r2SCAN+U run on Ca2Ni0.5Co0.5WO6 in P21/c, monoclinic, configurationally random alloy finished: formation energy per atom = -2.63 eV atom⁻¹
r2SCAN shifted to the HSE06 gap run on CsC2O2 in C2/m, monoclinic finished: threshold energy for direct absorption of 1 per micrometer = 4.76 eV, theoretical E_onset − Eg = 0.55 eV, threshold energy for direct absorption of 10 per micrometer = 4.82 eV, direct optical absorption coefficient α at λ = 589 nm = 0.00 per μm, theoretical maximum power conversion efficiency of a 0.5 μm thick solar cell from direct absorption = 0.0 %